DFT results

CrMnBeAl (F-43m) by DFT-r2SCAN → shortest Cr–Be distance 2.50 Å, shortest Cr–Mn distance 2.50 Å, shortest Mn–Al distance 2.50 Å